r2SCAN+rVV10 run on Sn–Sb–Te glass (9 at.% Sn, 23 at.% Sb and 68 at.% Te) (remark: a learned potential made the glass; this method failed its lab check; its conductivities tend to be low) finished: Allen–Feldman thermal conductivity κAF at 300 K = 0.167 W/mK, coefficient of thermal diffusivity at 300 K = 0.145 mm²/s
r2SCAN+rVV10 run on ZrSiHfOx glass (Zr:Si:Hf = 63:29:8) (remark: a learned potential made the glass; this method failed its lab check; its conductivities tend to be low) finished: Allen–Feldman thermal conductivity κAF at 300 K = 0.867 W/mK, coefficient of thermal diffusivity at 300 K = 0.374 mm²/s
r2SCAN+rVV10 run on Ge–Te–Se glass (26 at.% Ge, 18 at.% Te and 56 at.% Se) (remark: a learned potential made the glass; this method failed its lab check; its conductivities tend to be low) finished: Allen–Feldman thermal conductivity κAF at 300 K = 0.128 W/mK, coefficient of thermal diffusivity at 300 K = 0.105 mm²/s
r2SCAN+rVV10 run on Ge–Si–Sb–S glass (50 at.% Ge, 7 at.% Si, 13 at.% Sb and 30 at.% S) (remark: a learned potential made the glass; this method failed its lab check; its conductivities tend to be low) finished: Allen–Feldman thermal conductivity κAF at 300 K = 0.231 W/mK, coefficient of thermal diffusivity at 300 K = 0.151 mm²/s